DFT results

formula	symmetry	system	theory	remark	result
hexagonal Ni$_{3}$Sn	-	+0.8% biaxial strain in the (10-10) plane	vdW-DF-cx	-	density of states within about 0.2 eV of the Fermi level 0.594 states/eV per atom
TiVCAs	P-3m1	-	r2SCAN	-	nearest neighbours (V–C) 2.09 Å; nearest neighbours (Ti–C) 2.15 Å; nearest neighbours (V–As) 2.52 Å
YPt2Cu	P4/mmm	on the lattice of YPt2Pd	r2SCAN	-	phonon-limited resistivity at 300 K 11.8 μΩ cm
RbLaPdO$_{3}$	C2/m	-	r2SCAN	-	energy above hull 0.0 meV/atom; cohesive energy 5.05 eV/atom; density 6.19 g/cm³
V$_{12}$Ni	R-3m	-	r²SCAN + SOC	-	magnetic anisotropy constant -0.22 MJ/m³; magnetic anisotropy energy -0.039 meV per magnetic atom; spin magnetisation 0.08 T
gadolinium zirconate	P2$_{1}$/c	-	r2SCAN	-	energy above hull 98 meV/atom; cohesive energy 7.24 eV/atom; density 6.69 g/cm³
Pa3PuO8	Pm-3m	-	r²SCAN+U	-	reflectance (450 nm) 12 %; reflectance (550 nm) 12 %; reflectance (633 nm) 12 %; reflectance (650 nm) 11 %
W$_{3}$Ni$_{2}$N	P4$_{1}$32	-	r2SCAN	-	elastic constant (C11) 519 GPa; elastic constant (C12) 231 GPa; elastic constant (C44) 190 GPa
AgZn$_{2}$Al$_{2}$	R-3m	-	r2SCAN	-	states at the Fermi level 0.22 per eV per atom
strontium thioaluminate	Cccm	-	r2SCAN	-	lowest optical phonon at the zone centre (negative if imaginary) 59.74 cm⁻¹; mean lattice thermal conductivity at 300 K 4.439 W/(m K); mean lattice thermal conductivity at 300 K with a single isotope of each element 4.474 W/(m K)
Ni$_{2}$IrPt$_{2}$	R-3m	-	r2SCAN	-	absorption of a small sphere in water (400 to 700 nm) 11 μm²/μm³; absorption of a small sphere in water (700 to 1350 nm) 2.2 μm²/μm³
Ga11O15N	P1	-	Boltzmann equation in r²SCAN	-	share of the lattice thermal conductivity that is tunnelling between modes at 300 K by the Boltzmann equation in r2SCAN 4.61 %; ratio of the lattice thermal conductivity in r2SCAN at 300 K in the best direction to that in the worst 1.2; lattice thermal conductivity in r2SCAN at 300 K in the worst direction 11.77 W/(m K); mean width of the phonons, as a share of their frequency, in r2SCAN at 300 K 1.7 %; mean lattice thermal conductivity at 300 K by the Boltzmann equation in r2SCAN 12.95 W/(m K)
RbNa$_{2}$GaO$_{3}$	Cmcm	-	r2SCAN	-	nearest neighbours (Ga–O) 1.83 Å; nearest neighbours (Na–O) 2.34 Å; nearest neighbours (Rb–O) 2.78 Å
HgZnS2	P-4m2	at 300 K	r2SCAN	-	median speed (heat carriers along the worst direction) 1.2 km/s; median lifetime (heat carriers along the worst direction) 13 ps
Li₂InMnSe₄	P2/m	-	r2SCAN	-	net magnetic moment 0.50 μB/atom
TaMnNi$_{2}$	P4/mmm	-	r2SCAN	-	interband ε2 (3 eV) 24; interband ε2 (5 eV) 10
Y2MoO5	P-1	-	r2SCAN	-	net magnetic moment 0.00 μB/atom
KMgBi	P4/nmm	holes	r²SCAN + SOC	The undoped crystal's own electrons and holes change the coefficient by 10 μV/K or more up to 10¹⁸ per cm³ at 600 K and up to 10¹⁹ at 900 K, and the second set's often at heavier doping and lower temperature too. Those values, of which some even have their sign reversed, hang on the gap, and on giving electrons and holes the same relaxation time. r2SCAN usually makes a gap too narrow. HSE06 gives these bands a gap of 0.46 eV	highest power factor over relaxation time (300 K) 5.9 ×10¹⁰ W/(m K² s); highest power factor over relaxation time (600 K) 11 ×10¹⁰ W/(m K² s); highest power factor over relaxation time (900 K) 19 ×10¹⁰ W/(m K² s)
ZrGeSb	P4/nmm	(001) facet	r²SCAN+rVV10	-	work function 4.97 eV
P63/mmc Li3P(10-11) on P4mm BaTiO3(110)	-	-	r²SCAN+rVV10 with HSE06 band edges	-	valence offset (film less substrate) 2.87 eV; conduction offset (film less substrate) 0.872 eV
LiPrGe2	Pnma	-	r2SCAN	-	interband ε2 (3 eV) 18; interband ε2 (5 eV) 10
LiPt$_{3}$	Pm-3m	-	r2SCAN	-	bulk modulus 204 GPa
Y$_{2}$Au$_{3}$In	Fmmm	-	r2SCAN	-	reflectance (450 nm) 42 %; reflectance (550 nm) 49 %; reflectance (633 nm) 49 %; reflectance (650 nm) 49 %
ordered Hf$_{0.5}$Ti$_{0.5}$Nb$_{2}$	C2/m	2 + 2 superlattice	r²SCAN+SOC	doubtful: it includes the strain energy of another functional's geometry	formation energy 0.06 eV/atom
Sc$_{6}$BSe$_{5}$	C2/m	-	r2SCAN	-	formation energy -1.70 eV/atom
Y$_{2}$Mn$_{3}$NiGe$_{4}$	C222	-	r2SCAN	doubtful: the cell isn't fully relaxed	net magnetic moment 1.05 μB/atom
Ti$_{3}$O$_{3}$N$_{2}$	Cm	-	r2SCAN	-	bulk over shear modulus 2.19; longitudinal sound speed 9.06 km/s; transverse sound speed 4.83 km/s; mean sound speed 5.40 km/s; Debye temperature 714 K; minimum lattice thermal conductivity 2.1 W/(m K)
Tl$_{2}$CdSiSe$_{4}$	I-42m	-	r²SCAN+rVV10	-	energy above hull 0.0 meV/atom; cohesive energy 3.31 eV/atom; density 6.74 g/cm³; formation energy with spin-orbit coupling -0.564 eV/atom
Ba2Ag2Al	Immm	-	PBEsol	-	density of states within about 0.2 eV of the Fermi level 0.686 states/eV per atom; shear modulus (Hill average) 14.79 GPa; Young's modulus (Hill average) 38.83 GPa; Poisson's ratio (Hill average) 0.313; longitudinal speed of sound in a polycrystal 3.004 km/s; transverse speed of sound in a polycrystal 1.569 km/s
VFeNiPt	P4/mmm	1 + 1 superlattice	TPSS	doubtful	density of states within about 0.4 eV of the Fermi level 0.690 states/eV per atom; spin polarisation near the Fermi level -79.26 %; largest spin moment on one atom 2.540 μB
Y$_{2}$CoPd$_{3}$	R-3m	-	PBEsol	-	net magnetic moment 0.13 μB/atom
FeAlTeO6	P-31c	-	r²SCAN + SOC	-	magnetic anisotropy constant -0.34 MJ/m³; magnetic anisotropy energy -0.20 meV per magnetic atom